First-principles data

| Compound | Space group | System | Method | Result |
|---|---|---|---|---|
| MnAgZn₄ | P4/mmm | - | r2SCAN | unscreened plasma frequency 6.44 eV; √⟨v_F²⟩ 8.40 ×10⁵ m/s; ρ·λ 11.4 ×10⁻¹⁶ Ω m²; min. plasma freq. 6.12 eV; largest principal plasma frequency 6.59 eV; ρλ product along the best axis 10.7 ×10⁻¹⁶ Ω m² |
| MnRh6Pt | P4/mmm | - | r2SCAN | formation energy from the elements -0.11 eV per atom |
| Na₃LiP₂O₇ | C222₁ | temp. 300 K | r2SCAN | wavenumber below which vibrational modes carry 90% of the heat current 455 1/cm |
| AlTe (aluminum monotelluride) | P3̄m1 | - | r2SCAN+rVV10 | rate of change of the band gap with pressure -322 meV/GPa; theoretical derivative of the band gap with respect to ln V 6.67 eV; theoretical rate of change of the minimum vertical gap with the natural logarithm of volume 1.32 eV; bulk modulus 20.7 GPa |
| C15H5NO9Ru3S | P-1 | - | r2SCAN+rVV10 | N-site V_zz 2.47 ×10²¹ V/m²; EFG asymmetry parameter η at the N site 0.83; magnitude of the N quadrupole coupling constant 1.22 MHz; N NQR frequency ν_NQR (highest line) 1.17 MHz; S-site V_zz -8.14 ×10²¹ V/m²; EFG asymmetry parameter η at the S site 0.54 |
| Hf₂TiPd₂Cu₂As₄ | Pm | - | r2SCAN | size of the spin moment per titanium atom with spin-orbit interaction included 0.40 Bohr magnetons |
| CoCu₂ | Cmcm | - | r2SCAN | normalized volume derivative of the magnetic moment, (V/M)(dM/dV) 0.48; bulk modulus 168 GPa |
| LaCu₃S₃ | P3̄1m | - | r2SCAN | magnitude of the Cu quadrupole coupling constant 10.2 MHz; Cu NQR frequency ν_NQR (highest line) 5.10 MHz; S-site V_zz 1.09 ×10²¹ V/m²; EFG asymmetry parameter η at the S site 0.56; magnitude of the S quadrupole coupling constant 1.82 MHz; S NQR frequency ν_NQR (highest line) 0.957 MHz |
| TiCoRhCu | F4̄3m | - | r2SCAN | theoretical density 8.800 g/cm3; mean nearest-neighbour distance 2.558 Å; length of lattice vector a 5.908 Å; mean distance between the rhodium site and the 8 closest atoms 2.558 Å |
| Cu₂C₅NH₄SBr | Pc | - | r2SCAN | high-frequency relative permittivity 4.32; lattice contribution to the static dielectric constant 0.94; optical index n 2.08; birefringence Δn 0.314; reflectivity below the band gap 0.123; electronic polarizability 22.8 Å³ per formula unit |
| YAg₃Ti₄O₁₂ | Im3̄ | - | HSE06 | theoretical electronic band gap 0.00 eV |
| Mg₂Si (111) [Fm3̄m] covered by SrMnO₃ (100) [Pm3̄m] | - | - | r2SCAN+rVV10 | work of separation W_sep 3.27 J m⁻²; minimum atom–atom distance between film and substrate 1.68 Å |
| BaRh₂ | Fd3̄m | - | r2SCAN | highest magnetic moment on any atom 0.28 Bohr magnetons; μ_0M_s 0.10 T; spin polarization ratio at the Fermi energy (absolute value) 34 %; min(E_non-FM) − E_FM 9 meV per magnetic atom |
| LaInO₃ (lanthanum indate) | P2₁/m | - | r2SCAN | lowest q = 0 optical phonon frequency ν_opt (minus sign if imaginary) 84.79 1/cm |
| AsP | P2/m | atomically thin sheet, 2-layer | rVV10 | mean nearest-neighbour distance 2.339 Å; geometric thickness (center to center of the outermost atoms) 6.081 Å; average layer-to-layer distance 4.620 Å |
| HgCd4S5 | R3m | - | HSE06 with spin-orbit coupling where it matters, at 300 K | hole density-of-states effective mass (HSE06) 2.10 m0 |